Pb2SmAl3O8 (Pn-3m), samarium-on-lead antisite by r2SCAN with HSE06 band edges (remark: further charges may be stable; The perfect crystal gains by a distortion that a defect or a carrier set off in another calculation, so it is probably unstable at 0 K, and these numbers are for the undistorted form) -> unpaired electrons outside 4f shells (charge +1) 0.00, unpaired electrons outside 4f shells (charge 0) 1
TiSn7O16 (Immm), Nd on Sn's site, site 4i at 0 0 0.25 by r2SCAN with HSE06 band edges (remark: further charges may be stable) -> unpaired electrons outside 4f shells (charge 0) 1, unpaired electrons outside 4f shells (charge -1) 0.00
CaTa2O(P4O13)(P2O7) (C2/m, #12), Gd incorporated on the Ca sublattice (Gd_Ca) by r2SCAN with HSE06 band edges (remark: further charges may be stable) -> unpaired electrons outside 4f shells (charge +1) 0.00, unpaired electrons outside 4f shells (charge 0) 1
KZn2(BO3)Cl2 (R32, #155), Pm incorporated on the Zn sublattice (Pm_Zn) by r2SCAN with HSE06 band edges (remark: further charges may be stable) -> unpaired electrons outside 4f shells (charge +1) 0.00, unpaired electrons outside 4f shells (charge 0) 1
Cu6SnWSe8 (F-43m, #216), Gd incorporated on the Cu sublattice (Gd_Cu) by r2SCAN with HSE06 band edges (remark: further charges may be stable) -> unpaired electrons outside 4f shells (charge +2) 0.00, unpaired electrons outside 4f shells (charge +1) 1
CsK2Ho(PO4)2 (P-3m1, #164), K-on-Ho antisite (K_Ho) by r2SCAN with HSE06 band edges (remark: further charges may be stable) -> unpaired electrons outside 4f shells (charge -1) 1, unpaired electrons outside 4f shells (charge -2) 0.00
T2-MgAl2C2, Dy incorporated on the Mg sublattice (Dy_Mg) by r2SCAN with HSE06 band edges (remark: further charges may be stable) -> unpaired electrons outside 4f shells (charge +1) 0.00, unpaired electrons outside 4f shells (charge 0) 1
Sm2Ti2O5S2 (I4/mmm), magnesium on the samarium site by r2SCAN with HSE06 band edges (remark: further charges may be stable) -> unpaired electrons outside 4f shells (charge 0) 1, unpaired electrons outside 4f shells (charge -1) 0.00
Ca2MgAs2 (Cmc21), Nd on Ca's site, site 4a at 0 0.2 0.34 by r2SCAN+rVV10 with HSE06 band edges -> unpaired electrons outside 4f shells (charge +1) 0.00, unpaired electrons outside 4f shells (charge 0) 1